Formula  Symmetry  Method  Hole Fröhlich mass [m_0]  Frohlich mass (electron) [m_0]
high-pressure clinoenstatite (MgSiO3)  C2/c  r2SCAN meta-GGA  3.7  0.43
Mg2GeO4  Fd-3m  r2SCAN meta-GGA  2.6  0.36
cubic ordered In0.875Ga0.125P  F-43m, cubic  r2SCAN meta-GGA  0.49  0.092
tetragonal magnesium tantalate  P4_2/mnm, tetragonal  r2SCAN meta-GGA  1.9  1.9